First-principles data

Formula	Space group	Method	Result
Ba1 Ca1 Si1	Pnma	DFT-r2SCAN	unit cell volume (Z = 4) 397.0 Å³; volume per atom 33.08 Å³
B1 dysprosium arsenide	-	DFT (LDA)	unit cell volume (8 atoms) 182.7 Å³; volume per atom 22.84 Å³
naquite (iron monosilicide)	-	DFT-PBEsol	unit cell volume 85.53 Å³; number of atoms in the cell 8; volume per atom 10.69 Å³
As2 Cu6 La1	P4/mmm	DFT-r2SCAN	unit cell volume (9 atoms) 139.9 Å³
Bi11 Sb1	Cm	r2SCAN+rVV10	unit cell volume (24 atoms) 842.9 Å³
HfS₂ (hafnium disulfide)	Fm3̄m	DFT (LDA)	unit cell volume (12 atoms) 227.5 Å³
Ti3Sb	Pm-3n	DFT-r2SCAN	unit cell volume (8 atoms) 142.8 Å³
MoB2O6	P2/c	DFT-r2SCAN	unit cell volume 209.3 Å³; number of formula units Z 2; volume per atom 11.63 Å³
B3 Hg1 Li1 O6	P2₁/c	DFT-r2SCAN	unit cell volume (44 atoms) 488.8 Å³
O8 Sr3 Ta2	C2/c	DFT-r2SCAN	unit cell volume (Z = 4) 795.6 Å³; volume per atom 15.30 Å³
Sr2TiReO6	I4/m	DFT-r2SCAN	unit cell volume (20 atoms) 244.4 Å³
Cd5 Hg1 S1 Se5	R3	r2SCAN0	unit cell volume (hexagonal axes) 1008 Å³; number of formula units Z 3; volume per atom 28.01 Å³
As12 Fe4 Y1	Im3̄	DFT-r2SCAN	unit cell volume 567.1 Å³; number of atoms in the cell 34; volume per atom 16.68 Å³
Be2 Se3 Te1 Zn2	R3m	DFT-r2SCAN	unit cell volume (hexagonal axes, 24 atoms) 512.9 Å³
C1 Te1 Y2	R3̄m	r2SCAN+rVV10	unit cell volume (hexagonal axes) 266.8 Å³; number of atoms in the cell 12; volume per atom 22.23 Å³
HfWN	P4/nmm	DFT-r2SCAN	unit cell volume 79.34 Å³; number of formula units Z 2
Ga1 Ti2	I4/mmm	N12	unit cell volume 94.96 Å³; number of atoms in the cell 6; volume per atom 15.83 Å³
RbCaBr₃ (rubidium calcium bromide)	Pnma	DFT-PBE	unit cell volume (20 atoms) 726.4 Å³
SiSn	P3m1	PET-OMat-S (machine-learned potential)	unit cell volume 223.4 Å³; number of formula units Z 4; volume per atom 27.92 Å³
Cu1 Li2 P1	F4̄3m	BLYP	unit cell volume 204.1 Å³; number of formula units Z 4
AlBNP	P-6m2	r2SCAN+rVV10	unit cell volume (4 atoms) 59.32 Å³
Al3 Zr4	P6/mmm	DFT-PBEsol	unit cell volume 134.6 Å³; number of atoms in the cell 7
C2 Si1 Zr1	P3m1	MACE-MPA-0 (machine-learned potential)	unit cell volume (8 atoms) 107.6 Å³
C2 Ta1 Zr1	Pmm2	PET-OMAD-S (machine-learned potential)	unit cell volume (Z = 1) 48.75 Å³
Ca2 P2 Sr1	P3̄m1	DFT (LDA)	unit cell volume (5 atoms) 134.3 Å³
NbMoAs2	P21/m	PET-MAD-S 1.6 (machine-learned potential)	unit cell volume (Z = 2) 137.3 Å³
F6 Hg1 In1 K1	P3̄1c	DFT-r2SCAN	unit cell volume 324.9 Å³; number of atoms in the cell 18; volume per atom 18.05 Å³
Al1 As4 Ga3 In2 P2	Cm	DFT-PBEsol	unit cell volume 566.2 Å³; number of atoms in the cell 24
Li1 Tb1 Te2	P3m1	DFT-PBE	unit cell volume 127.4 Å³; number of formula units Z 1; volume per atom 31.85 Å³
Ca1 Cd2 K2 Te4	C2/m	DFT-PBEsol	unit cell volume 605.3 Å³; number of atoms in the cell 18
Heusler Ni₂MnIn	-	DFT (LDA)	unit cell volume 202.6 Å³; number of atoms in the cell 16
YOI (yttrium oxyiodide)	R3̄m	optPBE-vdW	unit cell volume (hexagonal axes) 437.2 Å³; number of atoms in the cell 18